| Compound | Symmetry | System | Functional | Remark | Result |
|---|---|---|---|---|---|
| CdAg$_{2}$GeTe$_{2}$Se$_{2}$ | C2 | Cd vacancy | DD-RSH-CAM | - | (-/2-) double acceptor level above the valence band 0.60 eV; (-/2-) double acceptor level below the conduction band 0.41 eV |
| anatase (titanium(IV) oxide) | - | complex formed by an Y-on-Ti substitution and an Al-on-Ti substitution | r2SCAN meta-GGA | - | (0/2-) transition level above the valence band 0.47 eV |
| ordered Hf$_{0.5}$Zr$_{0.5}$O$_{2}$ | P2$_{1}$ | Y-on-Zr substitution | r2SCAN with HSE06 band edges | - | acceptor ionization energy (0/-) 0.76 eV; (0/-) acceptor level below the conduction band 4.94 eV |
| HgCu$_{2}$SiTe$_{2}$S$_{2}$ | C2 | Si vacancy | r2SCAN with HSE06 band edges | - | (2+/0) transition level above the valence band 0.16 eV; (2+/0) transition level below the conduction band 0.85 eV; (0/2-) transition level above the valence band 0.64 eV; (0/2-) transition level below the conduction band 0.37 eV |
| iodosyl sulfate | C2/c | O vacancy, Wyckoff site 8f, x = 0.22, y = 0.49, z = 0.14 | DD-RSH-CAM | - | acceptor ionization energy (0/-) 2.46 eV; (0/-) acceptor level below the conduction band 1.49 eV; (-/2-) double acceptor level above the valence band 3.13 eV; (-/2-) double acceptor level below the conduction band 0.81 eV |
| AgLa$_{3}$SiSe$_{7}$ | P6$_{3}$ | Se vacancy, 6c lattice site at (0.11, 0.59, 0.72) in reduced coordinates | HSE06 hybrid DFT | further charges may be stable | (2+/0) transition level above the valence band 1.21 eV; (2+/0) transition level below the conduction band 1.15 eV |
| A-lanthanum sesquioxide | - | Co-on-La substitution | r2SCAN with HSE06 band edges | - | (-/2-) double acceptor level above the valence band 4.15 eV; (-/2-) double acceptor level below the conduction band 1.14 eV; (2-/3-) triple acceptor level above the valence band 4.52 eV; (2-/3-) triple acceptor level below the conduction band 0.77 eV; (3-/4-) transition level above the valence band 5.11 eV |
| InZnAgSe$_{3}$ | Cm | Zn vacancy | r2SCAN+rVV10 with HSE06 band edges | further charges may be stable | (-/2-) double acceptor level above the valence band 0.52 eV; (-/2-) double acceptor level below the conduction band 0.43 eV |
| beta-gallium sesquioxide | - | complex formed by a S-on-O substitution and a Fe-on-Ga substitution | PBE0 | Fe_Ga–S_O(+5) may not be converged; Fe_Ga–S_O(+4) may not be converged; the host may rearrange around Fe_Ga–S_O(+5) | (5+/4+) transition level above the valence band 1.21 eV |
| spinel tritin tetranitride | - | P-on-N substitution | r2SCAN with HSE06 band edges | further charges may be stable | (4+/0) transition level above the valence band 1.02 eV; (4+/0) transition level below the conduction band 0.62 eV |
| MgBeSn2P4 | I-4 | C on P's site | DD-RSH-CAM | further charges may be stable | acceptor ionization energy (0/-) 0.24 eV; (0/-) acceptor level below the conduction band 1.75 eV |
| γ-tantalum oxide nitride | - | C-on-N substitution, atomic position 4i: 0.26, 0, 0.15 | r2SCAN with HSE06 band edges | further charges may be stable | (3+/-) transition level above the valence band 1.46 eV; (3+/-) transition level below the conduction band 1.91 eV |
| amorphous TeO2 | - | Sr on Te's site, mean over sites | r2SCAN meta-GGA | the same calculation in HSE06 failed its lab check; a learned potential made the glass | acceptor ionization energy (0/-) 1.59 eV; (-/2-) double acceptor level above the valence band 0.61 eV; (0/2-) transition level above the valence band 1.10 eV |
| AlGaSr$_{2}$Se$_{5}$ | Cmc2$_{1}$ | Fe-on-Ga substitution | r2SCAN+rVV10 with HSE06 band edges | - | acceptor ionization energy (0/-) 1.44 eV; (0/-) acceptor level below the conduction band 0.83 eV |
| GaCuTeS | Cc | Te vacancy | DD-RSH-CAM | further charges may be stable | (2+/0) transition level above the valence band 0.34 eV; (2+/0) transition level below the conduction band 1.65 eV; (0/2-) transition level above the valence band 1.53 eV; (0/2-) transition level below the conduction band 0.46 eV |
| bixbyite diindium trioxide | Ia$\bar{3}$ | complex formed by an interstitial H atom and a C-on-O substitution | PBE0 | C_O–H_i(+7) may not be converged; the host may rearrange around C_O–H_i(+5); C_O–H_i(+5) may not be converged | (7+/5+) transition level above the valence band 1.52 eV |